compound & symmetry & case & method & remark & result \\
\hline
RbZnAuSe2 & Cmme & - & r2SCAN+rVV10 & - & Se 4p electron count per atom (filled states) 5.0; occupied Se 4p band centre relative to the VBM -2.81 eV \\
BaTi$_{2}$O$_{5}$ (barium dititanate) & C2 & conduction electrons & r2SCAN+SOC & - & Seebeck coefficient α for a doping density of 1e+18/cm³ at 600 K -621 uV/K; Seebeck coefficient α for a doping density of 1e+19/cm³ at 600 K -424 uV/K; Seebeck coefficient α for a doping density of 1e+20/cm³ at 600 K -231 uV/K; Seebeck coefficient α for a doping density of 1e+21/cm³ at 600 K -78 uV/K \\
AlAmO$_{5}$Ra$_{2}$ & P2$_{1}$ & - & r²SCAN & - & site-projected magnetic moment of Am 5.27 μB \\
MnFe5Al6 & Cmmm & - & SevenNet-0 (machine-learned potential) & - & incompressibility 162 GPa \\
HfRhPdGa & I-4m2 & - & r²SCAN & metallic, and in good metals electrons carry most of the heat & ratio of bulk to shear moduli (K/G) 3.55; longitudinal acoustic velocity 4.61 km s⁻¹; transverse acoustic velocity 2.09 km s⁻¹; average acoustic velocity 2.35 km s⁻¹; Debye temp. 281 K; minimum lattice contribution to the thermal conductivity 0.78 W/mK \\
B$_{6}$F$_{2}$Li$_{2}$O$_{9}$ & Cc & F vacancy, at (0.27, 0.36, 0.15), Wyckoff 4a & r2SCAN with HSE06 band edges & further charges may be stable & number of unpaired electrons per defect of charge +1 0.00; number of unpaired electrons per defect of charge 0 1; number of unpaired electrons per defect of charge -1 0.00 \\
BaTi2Nb2O6 & P4/mmm & neutral O vacancy (3-fold site), 33-atom cell, from the pure elements & MACE-MPA-0+D3(BJ) (machine-learned potential) & - & defect formation enthalpy ΔH$_{f}$ 5.8 eV \\
GaLiSe$_{4}$Si (10$\bar{1}$) surface & Pc & - & r²SCAN & may be polar & E$_{surf}$ 0.5 J m⁻² \\